* In₂Te₃ [Cc]: r2SCAN+rVV10 magnetic moment 0.00 μ_B/atom
* Pt₂Zn [I4/mmm]: r2SCAN magnetic moment 0.00 μ_B/atom
* F₇RbY₂ [Cmmm]: HSE06 magnetic moment 0.00 μ_B/atom
* B₂BaPt₂ [I4/mmm]: r2SCAN magnetic moment 0.00 μ_B/atom
* BClEu₂O₃ [P3̄m1]: PBE magnetic moment 2.00 μ_B/atom
* PuRu2 [Fd-3m]: PBE magnetic moment 1.33 μ_B/atom
* AgHgAuS2 [C2/c]: r2SCAN+rVV10 magnetic moment 0.00 μ_B/atom
* Hg₆KMg [P4/mmm]: r2SCAN magnetic moment 0.00 μ_B/atom
* Li2IrTlH6 [R-3]: r2SCAN+rVV10 magnetic moment 0.00 μ_B/atom
* Bi₂Sn₂Te₅ [P3̄m1]: optB86b-vdW magnetic moment 0.00 μ_B/atom
* GeScV [P4/nmm]: PBEsol (remark: the magnetic order is undecided) magnetic moment 0.10 μ_B/atom
* Li₃N₅W₃ [R3m]: r2SCAN magnetic moment 0.00 μ_B/atom